Simulation summary

Crystal; Symmetry; System; Method; Surface EA [eV]; measured
Sr2CaP2O8(0001) surface; R-3m; top layer Sr, then 3 O, from the bulk band edges; HSE06; -2.4; -
hexagonal Gd2O3; P-3m1; (0001) surface, ending in O over Gd, from the bulk band edges; r2SCAN; 1.9; Gd2O3 (Ia-3): surface electron affinity 2.5 eV
AlGa2N2P(100) surface; Imm2; 6.8 Å thick film; HISS; 3.1; -
MgMnC2O6(01-12) surface; R-3; top layer half a plane of C2O2, then 2 O, from the bulk band edges; r²SCAN+U; 2.7; -